RaAlInTe$_{4}$ in I222, orthorhombic by PET-MAD-S 1.6 (machine-learned potential) -> unit-cell volume (Z = 2) 549.7 Å³
NaGe$_{2}$VO$_{6}$ in C2/c, monoclinic by r²SCAN+U -> unit-cell volume (Z = 4) 463.2 Å³
caesium antimonide (Cs$_{3}$Sb) in P6$_{3}$/mmc, hexagonal by PBE+D3 -> unit-cell volume 460.4 Å³, number of formula units Z 2
calcium tin oxide (CaSnO$_{3}$) in Imma, orthorhombic by DFT-r2SCAN -> unit-cell volume (Z = 4) 250.4 Å³, volume per atom 12.52 Å³
BaSr2Lu4O9 in R32 by DFT-PBEsol -> unit-cell volume (hexagonal axes) 739.9 Å³, number of atoms in the cell 48
Gd3TiO in P-4m2 by DFT-r2SCAN (remark: doubtful) -> unit-cell volume 113.9 Å³, number of atoms in the cell 5, volume per atom 22.77 Å³
xenon (Xe) in Im$\bar{3}$m, cubic by r²SCAN+D4 -> unit-cell volume 126.8 Å³, number of atoms in the cell 2
chlorine (Cl) in Pbca, orthorhombic by rVV10 -> unit-cell volume (16 atoms) 419.8 Å³
Mg$_{2}$PbSiSb$_{4}$ in I$\bar{4}$, tetragonal by PET-MAD-S 1.6+D3(BJ) (machine-learned potential) -> unit-cell volume (Z = 2) 521.6 Å³
Ti$_{3}$VC$_{2}$Sb$_{2}$ in P3m1, trigonal by DFT-r2SCAN -> unit-cell volume 116.3 Å³, number of atoms in the cell 8
cesium tetraiodoferrate(III) (CsFeI$_{4}$) in I$\bar{4}$, tetragonal by r²SCAN+U+rVV10 -> unit-cell volume 511.6 Å³, number of atoms in the cell 12
Rh$_{4}$TiAl$_{5}$ in P4/mmm, tetragonal by DFT-r2SCAN -> unit-cell volume 138.0 Å³, number of formula units Z 1